| formula | symmetry | theory | remark | result |
|---|---|---|---|---|
| Co2O5P | P4122 | r²SCAN+U | - | magnetic moment 0.00 μB/formula unit |
| WIn15Se16S8 | Cm | r²SCAN+rVV10 | the magnetic order is undecided | total spin moment 3.00 μB per formula unit |
| MnLaSrSbO6 | Pc | r²SCAN+U | - | magnetic moment 0.00 μB/formula unit |
| Al3Cu2 | P-3m1 | DFT (r2SCAN) | - | total spin moment per formula unit 0.00 μB |
| CrMnBaF7 | Imma | DFT (PBE) | - | magnetic moment 0.00 μB per formula unit |
| BaGe2 (barium digermanide) | P4332 | DFT (r2SCAN) | - | total spin moment 0.00 μB/formula unit |
| In3Al5Cu4Fe2 | C2 | v2-sregTM | another spin order may be lower | total spin moment per formula unit 2.61 μB |
| Mn2S3 (manganese(III) sulfide) | R-3c | DFT (r2SCAN) | - | net magnetic moment 8.0 μB/formula unit |
| LaMg3As3 | R-3 | DFT (r2SCAN) | - | total magnetic moment 0.00 μB per formula unit |
| double perovskite ScBa2SbO6 | - | r²SCAN+rVV10 | - | total spin moment 0.00 μB per formula unit |
| ZrTe2Se | P21/m | optB86b-vdW | - | magnetic moment per formula unit 0.00 μB |
| Na2BeI4 | P21 | DFT (r2SCAN) | - | magnetic moment 0.00 μB per formula unit |
| PdNi2Pt4Fe | Pm | MGGAC | another spin order may be lower | net moment 6.86 μB/formula unit |
| In3ZnNd | I4mm | DFT (r2SCAN) | another spin order may be lower | net moment per formula unit 3.5 μB |
| MnKP2S7 | C2 | DFT (LDA) | another spin order may be lower | total magnetic moment per formula unit 4.00 μB |
| Mg4GeS6 | Cc | hybrid DFT (HSE06) | - | net magnetic moment 0.00 μB per formula unit |
| CdI2-type hafnium ditelluride | - | r²SCAN+rVV10 | - | total magnetic moment per formula unit 0.00 μB |
| Pb2CaO2Br2 | Pnma | r²SCAN+rVV10 | - | magnetic moment 0.00 μB per formula unit |
| Ag3NaF6 | Amm2 | DFT (r2SCAN) | - | total magnetic moment 0.00 μB/formula unit |
| MnNiP | P-62m | DFT (LDA) | other calculations of this phase find no net moment | magnetic moment 2.02 μB per formula unit |
| InGd | R-3m | DFT (PBEsol) | another spin order may be lower | magnetic moment per formula unit 7.16 μB |
| L12 Co3Pt | - | TM | - | magnetic moment per formula unit 5.62 μB |
| PtCo | P4/nmm | MS-PBEl | - | total magnetic moment per formula unit 2.19 μB |
| Al2Np | Fd-3m | DFT (r2SCAN) | - | total spin moment 0.00 μB per formula unit |
| ZnNi6Ge | P-6m2 | DFT (PBEsol) | other calculations of this phase find no net moment | net magnetic moment 1.03 μB per formula unit |
| InNiNaCl6 | P-31c | r²SCAN+U | - | magnetic moment 2.00 μB/formula unit |
| Pt2Pd3Cs4 | P63/mmc | DFT (r2SCAN) | - | total spin moment 1.9 μB per formula unit |
| Cu3FeSb2 | P4mm | WC | another spin order may be lower | net magnetic moment 2.82 μB/formula unit |
| Mo4BiNa5O16 | I41/a | DFT (r2SCAN) | - | net moment 0.00 μB/formula unit |
| Ag3In2(PO4)3 | Ia-3d | hybrid DFT (HSE06) | - | total magnetic moment 0.00 μB per formula unit |
| B2 ZnMn | Pm-3m | DFT (LDA) | other calculations of this phase find no net moment | magnetic moment 2.67 μB per formula unit |
| CuKrBr | P4/nmm | r²SCAN+D4 | - | total spin moment per formula unit 0.00 μB |